CuAgGe2N2O2 [Pm] by PBEsol => hole conductivity effective mass (directional harmonic mean) 1.032 m0, polycrystalline shear modulus in the Voigt-Reuss-Hill approximation 42.89 GPa, isotropic Young's modulus in the Voigt–Reuss–Hill (VRH) scheme 107.4 GPa, ω_max(Γ) of the simulation cell 865.2 cm^-1, ΔH_mix relative to CuGeNO (Pmc21) and AgGeNO (Pmc21) -8.144 meV per atom, Voigt-Reuss-Hill Poisson ratio ν_VRH 0.253
InGaS3 [P6_1, no. 169], -3% [0001] uniaxial strain by WC => hole conductivity effective mass (directional harmonic mean) 1.631 m0
SeAsPO6F2 [P3, no. 143] by LDA => hole conductivity effective mass (directional harmonic mean) 3.028 m0
C9H7P3 [P-1, no. 2] by r2SCAN => hole conductivity effective mass (directional harmonic mean) 2.052 m0